DFT results

We ran r2SCAN on MgPt2 [Cmcm] and found that its optical absorption per unit volume of a small spherical particle in water between 400 and 700 nm is 14 μm²/μm³ and its optical absorption per unit volume of a small spherical particle in water between 700 and 1350 nm is 4.4 μm²/μm³.
We ran r2SCAN on LaAu4Si2 [Cmmm] and found that its optical absorption per unit volume of a small spherical particle in water between 400 and 700 nm is 18 μm²/μm³ and its optical absorption per unit volume of a small spherical particle in water between 700 and 1350 nm is 6.0 μm²/μm³.